{"compound": "La2GeI2", "space_group": "R-3m", "method": "vdW-DF3-opt2", "calculated difference between the minimum direct gap and the fundamental band gap of the freestanding monolayer [eV]": 0.00, "ionisation energy of a free-standing layer [eV]": 5.02, "vacuum-level shift from one side of a freestanding layer to the other [eV]": 0.00, "calculated band gap increase from bulk to freestanding monolayer [eV]": 0.03, "total magnetic moment per area of an isolated single layer [μB per nm²]": 0}